We ran DFT-r2SCAN on LiHP2O6 (space group C2/c) and found that its minimum H–O interatomic distance is 1.19 angstrom, its minimum P–O interatomic distance is 1.46 angstrom and its minimum Li–O interatomic distance is 1.87 angstrom.